Compound; Symmetry; System; Functional; Remark; Result
Pt2Mo-type MoNi₂; Immm; (001)-plane biaxial strain: -4.5%; PBEsol+DMFT; -; electronic specific heat coefficient 4.818 mJ/(mol K²)
Li₃Gd(BO₃)₂; P2₁/c; -; DFT (r2SCAN); -; "heat capacity at 50 K and constant volume 20 J/(mol K); heat capacity at 100 K and constant volume 67 J/(mol K); heat capacity at 200 K and constant volume 145 J/(mol K); heat capacity at 298 K and constant volume 192 J/(mol K); heat capacity at 600 K and constant volume 257 J/(mol K); heat capacity at 1000 K and constant volume 282 J/(mol K)"
Ni₃Cu₂Ga; Cmmm; -; DFT (r2SCAN); -; "energy above the ground-state hull 43 meV atom⁻¹; cohesive energy Ec 4.24 eV/atom; N(EF) 0.53 per eV per atom; bare Sommerfeld coefficient 7.50 mJ/(mol K²); mass per unit volume 9.24 g/cm^3"
amorphous Ge-Se-Si (33 at.% Se and 24 at.% Si, balance Ge); -; -; r2SCAN+rVV10; a learned potential made the glass; "lattice vibrational entropy at 300 K 4.02 k_B per atom; zero-point energy per atom 36.5 meV atom⁻¹"
Ti₆VS₁₂; C2/m; -; DFT (r2SCAN); -; "energy above the ground-state hull 2 meV atom⁻¹; cohesive energy Ec 5.13 eV/atom; N(EF) 0.29 per eV per atom; bare Sommerfeld coefficient 13.1 mJ/(mol K²); mass per unit volume 3.37 g/cm^3"
ordered AlAs₀.₅Sb₀.₅; P3m1; -; PET-OMAD-S (machine-learned potential); -; "lowest zone-center optical phonon frequency (negative if imaginary) 55.97 cm⁻¹; orientation-averaged linear thermal expansion coefficient αL(300 K) 3.949 10⁻⁶/K; linear thermal expansivity normal to the c-axis at 300 K 7.094 10⁻⁶/K; αc at 300 K -2.340 10⁻⁶/K; macroscopic Grüneisen parameter at 300 K 0.468; heat capacity at constant pressure (300 K) 45.16 J/(mol K)"
TiRh₅; Cmmm; -2% [001] uniaxial strain; PBEsol+DMFT; -; electronic specific heat coefficient 19.062 mJ/(mol K²)
Na₂Zn₂Si₂O₇; Ama2; -; DFT (r2SCAN); -; "heat capacity at 50 K and constant volume 39 J/(mol K); heat capacity at 100 K and constant volume 104 J/(mol K); heat capacity at 200 K and constant volume 186 J/(mol K); heat capacity at 298 K and constant volume 231 J/(mol K); heat capacity at 600 K and constant volume 291 J/(mol K); heat capacity at 1000 K and constant volume 311 J/(mol K)"